Computed values

Al5LaPt2 (Immm) / r2SCAN meta-GGA / ρ: 7.38 g/cm^3 / E_compound − E_competing phases: 12 meV atom⁻¹ / cohesive energy: 5.13 eV/atom / DOS at the Fermi level: 0.26 per eV per atom
a-Si23.6La4.4Zr3.4P2.4O66.3 / r²SCAN+rVV10 (remark: a learned potential made the glass) / mass density: 3.14 g/cm^3
As2S2Te (P4/mbm) / r²SCAN+rVV10 / ρ: 4.72 g/cm^3 / E_compound − E_competing phases: 111 meV atom⁻¹ / cohesive energy: 2.98 eV/atom / DOS at the Fermi level: 0.25 per eV per atom
Hg2S2O7 (P2) / r2SCAN meta-GGA / ρ: 4.65 g/cm^3 / E_compound − E_competing phases: 34 meV atom⁻¹ / cohesive energy: 3.49 eV/atom
AlN3SiSr (Cc) / r2SCAN meta-GGA / ρ: 4.18 g/cm^3 / E_compound − E_competing phases: 5 meV atom⁻¹ / cohesive energy: 5.54 eV/atom [expt.: AlN3SiSr (orthorhombic, Cmc21): density = 4.145 g/cm³ (calculated from X-ray cell)]
wurtz-kesterite Ag2S4SiZn / r²SCAN+rVV10 / ρ: 4.42 g/cm^3 / E_compound − E_competing phases: -12 meV atom⁻¹ / cohesive energy: 3.75 eV/atom [expt.: density = 4.366 g/cm³ (monoclinic, calculated from X-ray cell)]
CdSnSTe (P4/mmm) / r2SCAN meta-GGA / ρ: 6.122 g/cm^3 / average nearest-neighbor distance ⟨d_NN⟩: 2.878 angstrom / lattice parameter along the a axis: 4.291 angstrom / lattice constant c: 5.756 angstrom / mean distance between the cadmium site and the 6 closest atoms: 2.982 angstrom
BCCeNi (P4/nmm) / r2SCAN meta-GGA / ρ: 7.31 g/cm^3 / E_compound − E_competing phases: -6 meV atom⁻¹ / cohesive energy: 6.11 eV/atom / DOS at the Fermi level: 0.95 per eV per atom
Se61.6Si20Te18.4 glass / a learned potential / mass density: 3.859 g/cm^3 / atomic number density: 29.895 atoms/nm³ / mean coordination number (MCN): 2.423
Pt2SSe (P42) / HSE06 hybrid DFT / ρ: 11.33 g/cm^3 / average nearest-neighbor distance ⟨d_NN⟩: 2.371 angstrom / lattice parameter along the a axis: 6.588 angstrom / lattice constant c: 6.768 angstrom / average distance from S to its 4 nearest neighbors: 2.380 angstrom / average distance from Se to its 4 nearest neighbors: 2.402 angstrom
Zn2SnSiN4 (Pc) / r2SCAN meta-GGA / ρ: 5.87 g/cm^3 / E_compound − E_competing phases: 12 meV atom⁻¹ / cohesive energy: 4.25 eV/atom
Si0.93B0.07OxNy glass (N/(N+O) = 0.33) / r²SCAN+rVV10 (remark: a learned potential made the glass) / mass density: 2.538 g/cm^3 / E: 117.513 GPa / ⟨CN_cation⟩: 3.897 / mean bond distance: 1.656 angstrom / formation energy E_f: -2.192 eV/atom